NbVGa2 (space group #123); r²SCAN; average Nb Bader charge: 0.48 e; average V Bader charge: 0.69 e; average Ga Bader charge: -0.59 e
stannous sulfate (SnSO4) (space group #2); r2SCAN+rVV10; average Sn Bader charge: 1.59 e; average S Bader charge: 4.08 e; average O Bader charge: -1.42 e
PdAuSn2 (space group #164); r²SCAN; average Pd Bader charge: -0.59 e; average Au Bader charge: -0.76 e; average Sn Bader charge: 0.67 e
VMo2Ir3 (space group #47); r²SCAN; average V Bader charge: 1.17 e; average Mo Bader charge: 0.85 e; average Ir Bader charge: -0.95 e
Ni6CuGa3 (space group P21/m); r²SCAN; average Ni Bader charge: -0.18 e; average Cu Bader charge: -0.01 e; average Ga Bader charge: 0.37 e
MnIr3 (space group #47); r²SCAN; average Mn Bader charge: 0.91 e; average Ir Bader charge: -0.30 e
SrAuAs (space group P63/mmc); r²SCAN; average Sr Bader charge: 1.48 e; average Au Bader charge: -0.71 e; average As Bader charge: -0.77 e
Cu2PdGa (space group P4/mmm); r²SCAN; average Cu Bader charge: 0.05 e; average Pd Bader charge: -0.54 e; average Ga Bader charge: 0.45 e
CuAuTe2Se2 (space group #13); r²SCAN; average Cu Bader charge: 0.33 e; average Au Bader charge: -0.03 e; average Te Bader charge: 0.17 e; average Se Bader charge: -0.32 e
Rb2Li2SiO4 (space group #2); r²SCAN; average Rb Bader charge: 0.84 e; average Li Bader charge: 0.89 e; average Si Bader charge: 3.28 e; average O Bader charge: -1.68 e
Rb2NaLaBr6 (space group P21/c); r2SCAN+rVV10; average Rb Bader charge: 0.86 e; average Na Bader charge: 0.88 e; average La Bader charge: 2.01 e; average Br Bader charge: -0.77 e
C16H14CdN6S4 (space group #2); r2SCAN+rVV10; average Cd Bader charge: 1.31 e; average C Bader charge: 0.26 e; average N Bader charge: -1.41 e; average H Bader charge: 0.17 e; average S Bader charge: 0.17 e
Rh7In (space group #225); r²SCAN; average Rh Bader charge: -0.13 e; average In Bader charge: 0.89 e
Sc2Rh3O8 (space group C2/m); r²SCAN; average Sc Bader charge: 2.12 e; average Rh Bader charge: 1.46 e; average O Bader charge: -1.08 e
MgAg3Au4 (space group #139); r²SCAN; average Mg Bader charge: 1.64 e; average Ag Bader charge: 0.10 e; average Au Bader charge: -0.48 e
Ba5Nd8Mn4O21 (space group I4/m); r2SCAN+U; average Ba Bader charge: 1.53 e; average Nd Bader charge: 2.12 e; average Mn Bader charge: 1.41 e; average O Bader charge: -1.44 e